{"formula": "IrSbTe", "sg": "P21/c", "xc": "r2SCAN", "electric field gradient (EFG) Vzz at antimony nuclei [×10²¹ V/m²]": 34.1, "EFG asymmetry parameter η at the Sb site": 0.10, "absolute value of the nuclear quadrupole coupling constant of antimony [MHz]": 448, "highest-frequency Sb NQR line [MHz]": 134, "electric field gradient (EFG) Vzz at tellurium nuclei [×10²¹ V/m²]": -12.1, "EFG asymmetry parameter η at the Te site": 0.60}
{"formula": "Y8Pd2Zn", "sg": "C2/m", "xc": "r2SCAN", "electric field gradient (EFG) Vzz at palladium nuclei [×10²¹ V/m²]": -11.2, "EFG asymmetry parameter η at the Pd site": 0.44, "absolute value of the nuclear quadrupole coupling constant of palladium [MHz]": 179, "highest-frequency Pd NQR line [MHz]": 51.8, "electric field gradient (EFG) Vzz at zinc nuclei [×10²¹ V/m²]": 1.13, "EFG asymmetry parameter η at the Zn site": 0.86}
{"formula": "Hf3CoPd2Zn3", "sg": "P-62m", "xc": "r2SCAN", "electric field gradient (EFG) Vzz at hafnium nuclei [×10²¹ V/m²]": -13.3, "EFG asymmetry parameter η at the Hf site": 0.61, "absolute value of the nuclear quadrupole coupling constant of hafnium [MHz]": 1087, "highest-frequency Hf NQR line [MHz]": 224, "electric field gradient (EFG) Vzz at cobalt nuclei [×10²¹ V/m²]": 2.17, "EFG asymmetry parameter η at the Co site": 0.00}
{"formula": "LaSn2Se4", "sg": "Cmcm", "xc": "r2SCAN+rVV10", "electric field gradient (EFG) Vzz at lanthanum nuclei [×10²¹ V/m²]": 11.6, "EFG asymmetry parameter η at the La site": 0.77, "absolute value of the nuclear quadrupole coupling constant of lanthanum [MHz]": 57.9, "highest-frequency La NQR line [MHz]": 11.6, "electric field gradient (EFG) Vzz at tin nuclei [×10²¹ V/m²]": -6.04, "EFG asymmetry parameter η at the Sn site": 0.24}
{"formula": "TlScGeI6", "sg": "P312", "xc": "r2SCAN+rVV10", "electric field gradient (EFG) Vzz at thallium nuclei [×10²¹ V/m²]": -1.44, "EFG asymmetry parameter η at the Tl site": 0.00, "electric field gradient (EFG) Vzz at scandium nuclei [×10²¹ V/m²]": -0.171, "EFG asymmetry parameter η at the Sc site": 0.00, "absolute value of the nuclear quadrupole coupling constant of scandium [MHz]": 0.912, "highest-frequency Sc NQR line [MHz]": 0.195}
{"formula": "TaOBrCl2", "sg": "C2/m", "xc": "r2SCAN+rVV10", "electric field gradient (EFG) Vzz at tantalum nuclei [×10²¹ V/m²]": -65.9, "EFG asymmetry parameter η at the Ta site": 0.16, "absolute value of the nuclear quadrupole coupling constant of tantalum [MHz]": 5051, "highest-frequency Ta NQR line [MHz]": 1080, "electric field gradient (EFG) Vzz at oxygen nuclei [×10²¹ V/m²]": -0.62, "EFG asymmetry parameter η at the O site": 0.60}
{"formula": "Pd7InSi2", "sg": "I4/mmm", "xc": "r2SCAN", "electric field gradient (EFG) Vzz at indium nuclei [×10²¹ V/m²]": 0.37, "EFG asymmetry parameter η at the In site": 0.00, "absolute value of the nuclear quadrupole coupling constant of indium [MHz]": 6.90, "highest-frequency In NQR line [MHz]": 1.15, "electric field gradient (EFG) Vzz at silicon nuclei [×10²¹ V/m²]": 0.03}
{"formula": "CaC2", "sg": "R-3m", "xc": "r2SCAN", "electric field gradient (EFG) Vzz at calcium nuclei [×10²¹ V/m²]": 2.43, "EFG asymmetry parameter η at the Ca site": 0.00, "absolute value of the nuclear quadrupole coupling constant of calcium [MHz]": 2.40, "highest-frequency Ca NQR line [MHz]": 0.513, "electric field gradient (EFG) Vzz at carbon nuclei [×10²¹ V/m²]": -6.69, "EFG asymmetry parameter η at the C site": 0.00}
{"formula": "FrAmCl3", "sg": "I4/mcm", "xc": "r2SCAN+rVV10", "electric field gradient (EFG) Vzz at francium nuclei [×10²¹ V/m²]": -8.55, "EFG asymmetry parameter η at the Fr site": 0.00}
{"formula": "La2PtCu3Ge4", "sg": "P-4m2", "xc": "r2SCAN", "electric field gradient (EFG) Vzz at lanthanum nuclei [×10²¹ V/m²]": -1.57, "EFG asymmetry parameter η at the La site": 0.58, "absolute value of the nuclear quadrupole coupling constant of lanthanum [MHz]": 7.81, "highest-frequency La NQR line [MHz]": 1.62}
{"formula": "KNa5I6", "sg": "C2/m", "xc": "r2SCAN+rVV10", "electric field gradient (EFG) Vzz at potassium nuclei [×10²¹ V/m²]": 0.157, "EFG asymmetry parameter η at the K site": 0.56, "absolute value of the nuclear quadrupole coupling constant of potassium [MHz]": 0.229, "highest-frequency K NQR line [MHz]": 0.120}
{"formula": "Y2Fe3Ir2B4", "sg": "Fmmm", "xc": "r2SCAN", "electric field gradient (EFG) Vzz at yttrium nuclei [×10²¹ V/m²]": -8.89, "EFG asymmetry parameter η at the Y site": 0.05, "electric field gradient (EFG) Vzz at boron nuclei [×10²¹ V/m²]": 0.80, "EFG asymmetry parameter η at the B site": 0.49, "absolute value of the nuclear quadrupole coupling constant of boron [MHz]": 0.781, "highest-frequency B NQR line [MHz]": 0.406}
{"formula": "La2ScZrPt2", "sg": "Ibam", "xc": "r2SCAN", "electric field gradient (EFG) Vzz at scandium nuclei [×10²¹ V/m²]": 2.16, "EFG asymmetry parameter η at the Sc site": 0.18}
{"formula": "C4H7N8NaO3", "sg": "P-1", "xc": "r2SCAN+rVV10", "electric field gradient (EFG) Vzz at sodium nuclei [×10²¹ V/m²]": 0.59, "EFG asymmetry parameter η at the Na site": 0.68, "absolute value of the nuclear quadrupole coupling constant of sodium [MHz]": 1.48, "highest-frequency Na NQR line [MHz]": 0.796}
{"formula": "VW", "sg": "P4/nmm", "xc": "r2SCAN", "electric field gradient (EFG) Vzz at vanadium nuclei [×10²¹ V/m²]": 0.10, "EFG asymmetry parameter η at the V site": 0.00, "absolute value of the nuclear quadrupole coupling constant of vanadium [MHz]": 0.130, "highest-frequency V NQR line [MHz]": 0.028, "electric field gradient (EFG) Vzz at tungsten nuclei [×10²¹ V/m²]": -1.61, "EFG asymmetry parameter η at the W site": 0.00}
{"formula": "V3CrCo12", "sg": "P4/mmm", "xc": "r2SCAN", "electric field gradient (EFG) Vzz at chromium nuclei [×10²¹ V/m²]": -0.01}
{"formula": "C16H17ClN2O4", "sg": "P-1", "xc": "r2SCAN+rVV10", "electric field gradient (EFG) Vzz at chlorine nuclei [×10²¹ V/m²]": 34.7, "EFG asymmetry parameter η at the Cl site": 0.09, "absolute value of the nuclear quadrupole coupling constant of chlorine [MHz]": 68.5, "highest-frequency Cl NQR line [MHz]": 34.3}
{"formula": "Ba2FeAs2", "sg": "Ibam", "xc": "r2SCAN+rVV10", "electric field gradient (EFG) Vzz at barium nuclei [×10²¹ V/m²]": -4.70, "EFG asymmetry parameter η at the Ba site": 0.00, "absolute value of the nuclear quadrupole coupling constant of barium [MHz]": 26.8, "highest-frequency Ba NQR line [MHz]": 13.4, "electric field gradient (EFG) Vzz at iron nuclei [×10²¹ V/m²]": 1.30, "EFG asymmetry parameter η at the Fe site": 0.23}
{"formula": "Y3Ni7Si2", "sg": "R-3m", "xc": "r2SCAN", "electric field gradient (EFG) Vzz at silicon nuclei [×10²¹ V/m²]": -3.68, "EFG asymmetry parameter η at the Si site": 0.00}
{"formula": "Sr5Ca2Bi5", "sg": "C2/m", "xc": "r2SCAN+rVV10", "electric field gradient (EFG) Vzz at calcium nuclei [×10²¹ V/m²]": 1.43, "EFG asymmetry parameter η at the Ca site": 0.86, "absolute value of the nuclear quadrupole coupling constant of calcium [MHz]": 1.41, "highest-frequency Ca NQR line [MHz]": 0.278}
{"formula": "W2MoSe4S2", "sg": "P3m1", "xc": "r2SCAN+rVV10", "electric field gradient (EFG) Vzz at molybdenum nuclei [×10²¹ V/m²]": -6.24, "EFG asymmetry parameter η at the Mo site": 0.00, "absolute value of the nuclear quadrupole coupling constant of molybdenum [MHz]": 3.32, "highest-frequency Mo NQR line [MHz]": 0.996}
{"formula": "Ba4GaBi8", "sg": "Pmm2", "xc": "r2SCAN+rVV10", "electric field gradient (EFG) Vzz at gallium nuclei [×10²¹ V/m²]": 2.14, "EFG asymmetry parameter η at the Ga site": 0.64, "absolute value of the nuclear quadrupole coupling constant of gallium [MHz]": 8.87, "highest-frequency Ga NQR line [MHz]": 4.72}
{"formula": "Ca2Pd3Ga4", "sg": "Fmmm", "xc": "r2SCAN", "electric field gradient (EFG) Vzz at calcium nuclei [×10²¹ V/m²]": -1.64, "EFG asymmetry parameter η at the Ca site": 0.38, "absolute value of the nuclear quadrupole coupling constant of calcium [MHz]": 1.62, "highest-frequency Ca NQR line [MHz]": 0.342, "electric field gradient (EFG) Vzz at gallium nuclei [×10²¹ V/m²]": -7.18, "EFG asymmetry parameter η at the Ga site": 0.28}
{"formula": "C3H9AsN6O4", "sg": "P-1", "xc": "r2SCAN+rVV10", "electric field gradient (EFG) Vzz at arsenic nuclei [×10²¹ V/m²]": -7.47, "EFG asymmetry parameter η at the As site": 0.79, "absolute value of the nuclear quadrupole coupling constant of arsenic [MHz]": 56.2, "highest-frequency As NQR line [MHz]": 30.9}
{"formula": "HfZrPd4Zn2", "sg": "P4/mmm", "xc": "r2SCAN", "electric field gradient (EFG) Vzz at hafnium nuclei [×10²¹ V/m²]": 0.81, "EFG asymmetry parameter η at the Hf site": 0.00, "absolute value of the nuclear quadrupole coupling constant of hafnium [MHz]": 66.2, "highest-frequency Hf NQR line [MHz]": 14.2, "electric field gradient (EFG) Vzz at zirconium nuclei [×10²¹ V/m²]": 0.06, "EFG asymmetry parameter η at the Zr site": 0.00}
{"formula": "LaSiF7", "sg": "P21/m", "xc": "r2SCAN", "electric field gradient (EFG) Vzz at lanthanum nuclei [×10²¹ V/m²]": 12.7, "EFG asymmetry parameter η at the La site": 0.65, "absolute value of the nuclear quadrupole coupling constant of lanthanum [MHz]": 63.1, "highest-frequency La NQR line [MHz]": 12.9, "electric field gradient (EFG) Vzz at silicon nuclei [×10²¹ V/m²]": -0.39, "EFG asymmetry parameter η at the Si site": 0.89}
{"formula": "C16H18N2O", "sg": "P-1", "xc": "r2SCAN+rVV10", "electric field gradient (EFG) Vzz at oxygen nuclei [×10²¹ V/m²]": 16.5, "EFG asymmetry parameter η at the O site": 0.54, "absolute value of the nuclear quadrupole coupling constant of oxygen [MHz]": 10.2, "highest-frequency O NQR line [MHz]": 2.92}
{"formula": "TaWFe4", "sg": "F-43m", "xc": "r2SCAN", "electric field gradient (EFG) Vzz at tantalum nuclei [×10²¹ V/m²]": 0.00, "electric field gradient (EFG) Vzz at tungsten nuclei [×10²¹ V/m²]": 0.00, "electric field gradient (EFG) Vzz at iron nuclei [×10²¹ V/m²]": -3.48, "EFG asymmetry parameter η at the Fe site": 0.00}
{"formula": "Y5RhIn2", "sg": "Pbam", "xc": "r2SCAN", "electric field gradient (EFG) Vzz at rhodium nuclei [×10²¹ V/m²]": -14.0, "EFG asymmetry parameter η at the Rh site": 0.67, "electric field gradient (EFG) Vzz at indium nuclei [×10²¹ V/m²]": 11.6, "EFG asymmetry parameter η at the In site": 0.12, "absolute value of the nuclear quadrupole coupling constant of indium [MHz]": 217, "highest-frequency In NQR line [MHz]": 36.1}
{"formula": "Cu2Au3", "sg": "C2/m", "xc": "r2SCAN", "electric field gradient (EFG) Vzz at copper nuclei [×10²¹ V/m²]": 0.72, "EFG asymmetry parameter η at the Cu site": 0.45, "absolute value of the nuclear quadrupole coupling constant of copper [MHz]": 3.83, "highest-frequency Cu NQR line [MHz]": 1.98}
{"formula": "SrNi2Sn2", "sg": "C2/m", "xc": "r2SCAN", "electric field gradient (EFG) Vzz at strontium nuclei [×10²¹ V/m²]": -5.43, "EFG asymmetry parameter η at the Sr site": 0.14, "absolute value of the nuclear quadrupole coupling constant of strontium [MHz]": 40.0, "highest-frequency Sr NQR line [MHz]": 6.66, "electric field gradient (EFG) Vzz at nickel nuclei [×10²¹ V/m²]": 1.73, "EFG asymmetry parameter η at the Ni site": 0.72}
{"formula": "Ba2MgAg6Al", "sg": "R-3m", "xc": "r2SCAN", "electric field gradient (EFG) Vzz at barium nuclei [×10²¹ V/m²]": -4.77, "EFG asymmetry parameter η at the Ba site": 0.00, "absolute value of the nuclear quadrupole coupling constant of barium [MHz]": 27.2, "highest-frequency Ba NQR line [MHz]": 13.6, "electric field gradient (EFG) Vzz at magnesium nuclei [×10²¹ V/m²]": -2.27, "EFG asymmetry parameter η at the Mg site": 0.00}